## Ti$_{8}$ON$_{7}$ (space group Fm$\bar{3}$m, cubic), N 1s XPS peak, reference: TiN, in space group 225
r2SCAN results
binding energy below the Fermi energy: 397.37 eV
core-level binding energy shift: 0.20 eV
initial-state core-level shift: 0.12 eV
screening contribution to the core-level shift: 0.08 eV

## LaCuTe (space group P$\bar{6}$m2, hexagonal), on the lattice of LaPdTe
HSE06 results
mean density of states in a window of roughly ±0.2 eV centred on E$_{F}$: 0.126 states/eV per atom

## amorphous Ge19Te43S38
r2SCAN+rVV10 results
remark: a learned potential made the glass; the alloy has partly unmixed
mean Born effective charge of germanium: 2.74 e
mean Born effective charge of sulfur: -1.61 e
mean Born effective charge of tellurium: 0.21 e

## VCrIr3Mn3 (space group P-6m2), +2% uniaxial strain along [11-20]
r2SCAN results
lowest ω$_{opt}$(Γ) (< 0 if imaginary): -59.92 cm-1

## Ba$_{2}$MnCrO$_{6}$ (space group C2/m, monoclinic)
r2SCAN+U results
effective mass of electrons at an angle of 18° to the crystallographic c axis: 4.0 m_e
m$_{e}$*[010]: 4.4 m_e
effective mass of conduction electrons along a direction inclined 18° to the reciprocal lattice vector a*: 7.2 m_e

## Sr$_{4}$PI$_{5}$ (space group C2/m, monoclinic)
r2SCAN with spin–orbit coupling results
VB spin splitting: 0.00 meV
spin-splitting parameter α of the valence band: 0.00 eV Å
spin-splitting energy ΔE (CB): 0.00 meV
conduction-band spin-splitting coefficient α: 0.00 eV Å

## Ca$_{2}$PtSe (space group P4/mmm, tetragonal)
PBEsol results
elastic stiffness coefficient c$_{33}$: 122.2 GPa
elastic stiffness coefficient c$_{44}$: 18.39 GPa
ν (Hill average): 0.284
v$_{L}$ (polycrystal): 3.930 km/s
S-wave velocity of the polycrystalline material: 2.159 km/s
Debye temperature Θ$_{D}$ from the average sound velocity: 246.2 K

## CsK$_{2}$Ag$_{3}$Sb$_{2}$ (space group R$\bar{3}$m, rhombohedral)
r2SCAN+rVV10 results
valence-band separation E$_{v1}$ − E$_{v2}$: 0.00 eV

## Hf2ZrNi4Ge2Si2 (space group Immm)
r2SCAN results
Fermi-level DOS including spin-orbit effects: 0.18 per eV per atom

## rhombohedral ZnSnO$_{3}$(11$\bar{2}$0) covered by tetragonal CdZnTe$_{2}$(100) [zincblende (110)]
r2SCAN+rVV10 results
work of separation W$_{sep}$: 0.84 J m-2
shortest distance across the interface: 1.88 Å
interfacial dipole shift: -0.80 eV

## P42/mnm ZnF2(100) on Pnma SrIn2O4(001)
r2SCAN+rVV10 results
work of separation W$_{sep}$: 1.86 J m-2
shortest distance across the interface: 1.86 Å
interfacial dipole shift: 0.96 eV

## C14H10HgN6S2 (space group C2/c), (20-1) surface, ending in CNS (out of CHNS) over H (out of CH2), H (out of CH), half a plane of C, half a plane of C, Hg, HN, half a plane of C, half a plane of C, CHNS, C (out of CH), CH (out of CH2) and 2 N, from the bulk band edges
r2SCAN+rVV10 results
surface ionisation energy: 6.65 eV

## Fe$_{2}$Co (space group Cmmm, orthorhombic)
r2SCAN results
occupation n_3d per Fe atom: 6.7
band center ε_3d − E$_{F}$ of occupied Fe states: -2.74 eV
occupation n_3d per Co atom: 7.8
band center ε_3d − E$_{F}$ of occupied Co states: -2.64 eV

## C$_{5}$H$_{10}$Cl$_{3}$MoO$_{2}$ (space group P$\bar{1}$, triclinic)
r2SCAN+rVV10 results
incompressibility: 12 GPa

## CaCo$_{2}$Ga (space group R$\bar{3}$m, rhombohedral)
r2SCAN results
reflectivity (450 nm): 46 %
reflectivity (550 nm): 49 %
reflectivity (633 nm): 50 %
reflectivity (650 nm): 53 %

## wurtzite MgSe (space group P63mc), Na substituting for Mg, 1 in 18
rVV10 results
remark: doubtful: it includes the strain energy of another functional's geometry
energy of substitution: 2.11 eV

## Cu4ZrTe4 (space group I-42m)
r2SCAN and r2SCAN+rVV10 results
n$_{o}$: 3.202
refractive index n$_{c}$ (E ∥ c): 3.249

## HfCo$_{4}$Ni (space group F$\bar{4}$3m, cubic)
r2SCAN results
volume-normalised absorption cross-section of a small spherical particle in water over 400–700 nm: 13 μm²/μm³
volume-normalised absorption cross-section of a small spherical particle in water over 700–1350 nm: 3.9 μm²/μm³

## RbKNaSb (space group F$\bar{4}$3m, cubic), (110) surface, 11.5 Å film
WC results
CBM depth below vacuum: 1.56 eV

## Zr$_{5}$ZnSb$_{2}$ (space group I4/mcm, tetragonal)
r2SCAN results
calculated band gap: 0.00 eV

## Bi$_{2}$O$_{2}$Te (bismuth oxytelluride) (space group I4/mmm, tetragonal)
r2SCAN results
Pugh ratio (K/G): 2.25
compressional wave velocity: 3.67 km/s
transverse speed of sound: 1.94 km/s
mean acoustic wave velocity: 2.16 km/s
Debye temperature θ$_{D}$: 236 K
minimum lattice thermal conductivity: 0.56 W m-1 K-1

## LaRu$_{2}$In$_{2}$B (space group P4/mmm, tetragonal)
PBEsol results
lowest ω$_{opt}$(Γ) (< 0 if imaginary): 65.01 cm-1
phonon contribution to the basal-plane electrical resistivity at room temperature: 38.69 μΩ-cm
c-axis resistivity due to electron-phonon scattering at room temperature: 26.53 μΩ-cm
electron-phonon coupling strength λ: 0.186
electron mean free path λ (300 K): 9.332 nm

## amorphous As27Ge19Te44.3Se9.7
a learned potential results
density: 5.019 g/cm^3
number of atoms per unit volume: 30.77 atoms/nm³
mean number of nearest neighbours per atom: 2.72

## InVO$_{4}$ (indium vanadate) (space group C2/m, monoclinic), V 2p XPS peak, reference: vanadium, in space group 229
r2SCAN results
electron binding energy with the valence band edge E$_{v}$ taken as zero: 515.15 eV
core-level binding energy shift: 3.05 eV
initial-state core-level shift: 1.52 eV
screening contribution to the core-level shift: 1.53 eV

## NiIr$_{5}$ (space group Cmmm, orthorhombic), -1% biaxial strain in the (001) plane
PBEsol results
mean density of states in a window of roughly ±0.2 eV centred on E$_{F}$: 1.267 states/eV per atom
strain energy E$_{s}$: 5.091 meV/atom
average in-plane stress (σ$_{xx}$ + σ$_{yy}$)/2 (tensile > 0): -5.824 GPa

## Ba2YInS5 (space group Cmc21)
r2SCAN+rVV10 results
one-dimensional r.m.s. amplitude of vibration of barium atoms at 0 K: 0.040 Å
one-dimensional r.m.s. amplitude of vibration of yttrium atoms at 0 K: 0.040 Å
one-dimensional r.m.s. amplitude of vibration of indium atoms at 0 K: 0.042 Å
one-dimensional r.m.s. amplitude of vibration of sulfur atoms at 0 K: 0.054 Å

## Sr$_{5}$SnSe$_{6}$ (space group C2/m, monoclinic)
r2SCAN+rVV10 results
Sr phonon band center: 117 cm-1
Sn phonon band center: 73 cm-1
Se phonon band center: 119 cm-1

## bixbyite indium(III) oxide (space group Ia$\bar{3}$, cubic), fluorine interstitial complexed with carbon substituting for oxygen
HSE06 results
remark: C_O–F_i(+2) can rearrange into a lower defect
net spin moment at charge +2: 1 μB

## RhF$_{3}$ (rhodium trifluoride) (space group Fd$\bar{3}$m, cubic)
r2SCAN shifted to the HSE06 gap results
photon energy at which the direct absorption coefficient reaches 10 μm⁻¹: 3.96 eV
direct optical absorption coefficient α at λ = 589 nm: 0.00 per μm
theoretical maximum power conversion efficiency of a 0.5 μm thick solar cell from direct absorption: 2.3 %

## WSb$_{2}$O$_{6}$ (space group P$\bar{1}$, triclinic), mobile holes (h⁺)
HSE06 with spin–orbit coupling results
maximum power factor per unit relaxation time (PF/τ) at room temperature: 11 ×10¹⁰ W/(m K² s)
maximum power factor per unit relaxation time (PF/τ) at 600 K: 23 ×10¹⁰ W/(m K² s)
maximum power factor per unit relaxation time (PF/τ) at 900 K: 27 ×10¹⁰ W/(m K² s)

## Sc$_{2}$RhAu$_{6}$ (space group C2/m, monoclinic)
r2SCAN results
minimum scandium–rhodium bond distance d$_{min}$: 2.71 Å
NN Au–Au separation: 2.78 Å
minimum scandium–gold bond distance d$_{min}$: 2.83 Å

## PTeS$_{3}$ (space group P2$_{1}$/c, monoclinic)
r2SCAN+rVV10 results
stiffness coefficient c$_{46}$: -9.6 GPa